Computed values

Within DFT (r2SCAN), TlHgScF6 (space group P312) is found to have an energy above hull (E_hull) of 62 meV atom⁻¹, an atomization energy per atom of 4.13 eV atom⁻¹, a mass density of 5.55 g/cc and a formation energy E_f calculated with spin–orbit coupling (SOC) of -2.787 eV atom⁻¹.
Sr4CuMn2O9 (space group P1) was studied in r²SCAN+U, where its energy above hull (E_hull) equals 0.0 meV atom⁻¹ and its mass density equals 5.33 g/cc.
Y2CrSbO7 (space group Imma) was studied in r²SCAN+U, where its energy above hull (E_hull) equals 0.0 meV atom⁻¹, its mass density equals 5.82 g/cc and its formation energy E_f calculated with spin–orbit coupling (SOC) equals -2.964 eV atom⁻¹.
Within r²SCAN+U+rVV10, ordered Zr0.5Ti0.5Br2 (space group Cm) is found to have an energy above hull (E_hull) of 88 meV atom⁻¹ and a mass density of 4.97 g/cc.
Ba3In2O6 (space group I4/mmm) was studied in DFT (r2SCAN), where its energy above hull (E_hull) equals 0.0 meV atom⁻¹, its atomization energy per atom equals 4.95 eV atom⁻¹ and its mass density equals 6.41 g/cc.
Within DFT (r2SCAN), LiVMoO6 (space group Cm) is found to have an energy above hull (E_hull) of 11 meV atom⁻¹, an atomization energy per atom of 5.53 eV atom⁻¹ and a mass density of 3.96 g/cc.
Within r²SCAN+U, NaCoH2BP2O9 (space group P21/c) is found to have an energy above hull (E_hull) of 0.0 meV atom⁻¹ and a mass density of 2.94 g/cc. In experiments on NaCoH2BP2O9 (monoclinic), the density is 2.905 g/cm³ (calculated from X-ray cell).
Within DFT (r2SCAN), NaRhP2O7 (space group P21) is found to have an energy above hull (E_hull) of 0.0 meV atom⁻¹, an atomization energy per atom of 5.07 eV atom⁻¹ and a mass density of 3.81 g/cc.
Li3UO4 (space group I4/mmm) was studied in r²SCAN+U, where its energy above hull (E_hull) equals 0.0 meV atom⁻¹ and its mass density equals 6.41 g/cc.
Within r²SCAN+rVV10, LiTlRuCl6 (space group P312) is found to have an energy above hull (E_hull) of 58 meV atom⁻¹, an atomization energy per atom of 3.23 eV atom⁻¹, a mass density of 3.77 g/cc and a formation energy E_f calculated with spin–orbit coupling (SOC) of -1.152 eV atom⁻¹.
Within r²SCAN+rVV10, cubic antiperovskite rubidium auride oxide is found to have an energy above hull (E_hull) of 35 meV atom⁻¹, an atomization energy per atom of 2.57 eV atom⁻¹, a mass density of 4.81 g/cc and a formation energy E_f calculated with spin–orbit coupling (SOC) of -0.716 eV atom⁻¹.
Within DFT (r2SCAN), Sc3IrO6 (space group R-3) is found to have an energy above hull (E_hull) of 74 meV atom⁻¹, an atomization energy per atom of 6.66 eV atom⁻¹, a mass density of 5.99 g/cc and a formation energy E_f calculated with spin–orbit coupling (SOC) of -3.039 eV atom⁻¹.
Within r²SCAN+rVV10, Ba5O4(OH)2 (space group P-3m1) is found to have an energy above hull (E_hull) of 46 meV atom⁻¹, an atomization energy per atom of 4.99 eV atom⁻¹ and a mass density of 5.31 g/cc.
Gd2GaSbO7 (space group Imma) was studied in DFT (r2SCAN), where its energy above hull (E_hull) equals 1 meV atom⁻¹, its atomization energy per atom equals 5.79 eV atom⁻¹, its mass density equals 7.57 g/cc and its formation energy E_f calculated with spin–orbit coupling (SOC) equals -2.756 eV atom⁻¹.
Within DFT (r2SCAN), CsCN5 (space group P21/c) is found to have an energy above hull (E_hull) of 244 meV atom⁻¹, an atomization energy per atom of 4.58 eV atom⁻¹ and a mass density of 3.11 g/cc.
SrAg2PdCl6 (space group P1) was studied in r²SCAN+rVV10, where its energy above hull (E_hull) equals 59 meV atom⁻¹, its atomization energy per atom equals 3.36 eV atom⁻¹ and its mass density equals 4.37 g/cc.
C2H4N3O4PZn (space group Pca21) was studied in r²SCAN+rVV10, where its energy above hull (E_hull) equals 133 meV atom⁻¹, its atomization energy per atom equals 4.66 eV atom⁻¹ and its mass density equals 2.45 g/cc.
SrAtF (space group P4/nmm) was studied in r²SCAN+rVV10, where its energy above hull (E_hull) equals 0.0 meV atom⁻¹, its mass density equals 6.23 g/cc and its formation energy E_f calculated with spin–orbit coupling (SOC) equals -2.955 eV atom⁻¹.
Within r²SCAN+rVV10, Tl(NH3)2Cl (space group C2/c) is found to have an energy above hull (E_hull) of 9 meV atom⁻¹, an atomization energy per atom of 3.25 eV atom⁻¹, a mass density of 3.71 g/cc and a formation energy E_f calculated with spin–orbit coupling (SOC) of -0.511 eV atom⁻¹.
Within DFT (r2SCAN), LiLaO2 (space group P21/c) is found to have an energy above hull (E_hull) of 10 meV atom⁻¹, an atomization energy per atom of 5.83 eV atom⁻¹ and a mass density of 5.64 g/cc.
Pu2Ti2O7 (space group C2/m) was studied in DFT (r2SCAN), where its energy above hull (E_hull) equals 94 meV atom⁻¹, its atomization energy per atom equals 6.64 eV atom⁻¹, its mass density equals 6.64 g/cc and its formation energy E_f calculated with spin–orbit coupling (SOC) equals -3.377 eV atom⁻¹.
RbYNiS3 (space group P21/m) was studied in r²SCAN+rVV10, where its energy above hull (E_hull) equals 84 meV atom⁻¹, its atomization energy per atom equals 4.76 eV atom⁻¹ and its mass density equals 3.55 g/cc.
Within DFT (r2SCAN), Na3Au(S2O3)2·2H2O (space group P21/c) is found to have an energy above hull (E_hull) of 49 meV atom⁻¹, an atomization energy per atom of 3.84 eV atom⁻¹, a mass density of 3.15 g/cc and a formation energy E_f calculated with spin–orbit coupling (SOC) of -1.309 eV atom⁻¹. When Na3Au(S2O3)2·2H2O (P21/c) is measured, the density is 3.09 g/cm³ (298 K).
Within DFT (r2SCAN), Ag2CdF4 (space group Cmmm) is found to have an energy above hull (E_hull) of 83 meV atom⁻¹, an atomization energy per atom of 3.12 eV atom⁻¹ and a mass density of 5.62 g/cc.
Within r²SCAN+U+rVV10, C20H28CoNa2O26 (space group P-1) is found to have an energy above hull (E_hull) of 89 meV atom⁻¹ and a mass density of 1.85 g/cc.
CaSn2O4 (space group Imma) was studied in DFT (r2SCAN), where its energy above hull (E_hull) equals 119 meV atom⁻¹, its atomization energy per atom equals 4.92 eV atom⁻¹, its mass density equals 5.27 g/cc and its formation energy E_f calculated with spin–orbit coupling (SOC) equals -2.060 eV atom⁻¹.
Ra2Sc2O5 (space group Pbam) was studied in DFT (r2SCAN), where its energy above hull (E_hull) equals 21 meV atom⁻¹, its atomization energy per atom equals 6.12 eV atom⁻¹, its mass density equals 6.98 g/cc and its formation energy E_f calculated with spin–orbit coupling (SOC) equals -3.323 eV atom⁻¹.
sanguite (KCuCl3) (space group P21/c) was studied in DFT (r2SCAN), where its energy above hull (E_hull) equals 0.0 meV atom⁻¹, its atomization energy per atom equals 3.10 eV atom⁻¹ and its mass density equals 2.86 g/cc. Experiment gives it a density of 2.86 g/cm³ (monoclinic).
NH4InBr3 (space group P-1) was studied in r²SCAN+rVV10, where its energy above hull (E_hull) equals 24 meV atom⁻¹, its atomization energy per atom equals 3.04 eV atom⁻¹ and its mass density equals 3.32 g/cc.
Within r²SCAN+rVV10, C12H16Cl2O2 (space group P21/c) is found to have an energy above hull (E_hull) of 174 meV atom⁻¹, an atomization energy per atom of 4.55 eV atom⁻¹ and a mass density of 1.45 g/cc.
BaCaAl4O8 (space group P-31m) was studied in DFT (r2SCAN), where its energy above hull (E_hull) equals 0.0 meV atom⁻¹, its atomization energy per atom equals 6.28 eV atom⁻¹ and its mass density equals 3.84 g/cc.
Within DFT (r2SCAN), Sc2SnS4 (space group Cmcm) is found to have an energy above hull (E_hull) of 39 meV atom⁻¹, an atomization energy per atom of 4.97 eV atom⁻¹, a mass density of 3.72 g/cc and a formation energy E_f calculated with spin–orbit coupling (SOC) of -1.666 eV atom⁻¹.